ZnPbSn2P3Sb (space group P1)
functional: PET-OMAD-S (machine-learned potential)
cell volume V: 213.5 Å³
number of formula units Z: 1
volume per atom: 26.69 Å³

CuZr2 (space group #12)
functional: PET-OMat-S (machine-learned potential)
cell volume V: 233.3 Å³
number of formula units Z: 4
volume per atom: 19.44 Å³

Cd5HgTe6 (space group #157)
functional: PBEsol
cell volume V (Z = 1): 410.7 Å³

WMo2 (space group #139)
functional: PBEsol
cell volume V (6 atoms): 92.65 Å³

L12 Pt3In (space group #221)
functional: AM05
cell volume V: 63.41 Å³
number of formula units Z: 1

B6P (space group #166)
functional: PET-OMat-S (machine-learned potential)
cell volume V (hexagonal axes): 368.1 Å³
number of formula units Z: 6

NbW2CN2 (space group P-6m2)
functional: PET-OMat-S (machine-learned potential)
cell volume V (6 atoms): 64.06 Å³

AgZn2InSe4 (space group #164)
functional: r²SCAN+rVV10
cell volume V (8 atoms): 181.2 Å³

GePN3 (space group Cc)
functional: r2SCAN
cell volume V (Z = 4): 239.8 Å³

BaTe (space group #194)
functional: PBEsol
cell volume V: 165.9 Å³
number of formula units Z: 2
volume per atom: 41.49 Å³

SbSiTe3 (space group R-3)
functional: HSE06
cell volume V (hexagonal axes, Z = 6): 1046 Å³
volume per atom: 34.87 Å³

LaTa2Si2C (space group P4/mmm)
functional: PBEsol
cell volume V: 103.3 Å³
number of formula units Z: 1

rock-salt LiCl (space group Fm-3m)
functional: PET-OMat-S (machine-learned potential)
cell volume V (8 atoms): 136.0 Å³

Ga3AlSb2As2 (space group #38)
functional: PBEsol
cell volume V: 410.2 Å³
number of formula units Z: 2
volume per atom: 25.64 Å³

SnGe (space group Pmma)
functional: PBE
cell volume V: 121.6 Å³
number of formula units Z: 2
volume per atom: 30.41 Å³

Mg4CdTe5 (space group I4/m)
functional: HSE06+D3
cell volume V: 499.8 Å³
number of formula units Z: 2
volume per atom: 24.99 Å³

La6Mg22Al (space group #225)
functional: r2SCAN
cell volume V (116 atoms): 3057 Å³

BeMg3TeS3 (space group #160)
functional: GAM
cell volume V (hexagonal axes, Z = 3): 558.0 Å³

HT-TiPtGe (space group Pnma)
functional: PET-OMat-S (machine-learned potential)
cell volume V: 190.2 Å³
number of formula units Z: 4

Al2Ge2O7 (space group #15)
functional: r2SCAN
cell volume V: 504.2 Å³
number of atoms in the cell: 44

CsAuCdSe2 (space group #67)
functional: r2SCAN
cell volume V: 629.0 Å³
number of formula units Z: 4
volume per atom: 31.45 Å³

Sc2TiAlN (space group #123)
functional: MS2
cell volume V (Z = 1): 80.06 Å³
volume per atom: 16.01 Å³

MoPt3 (space group #139)
functional: MACE-MPA-0 (machine-learned potential)
cell volume V: 123.2 Å³
number of atoms in the cell: 8

CdHg4STe4 (space group #8)
functional: PBEsol
cell volume V (20 atoms): 650.5 Å³
volume per atom: 32.52 Å³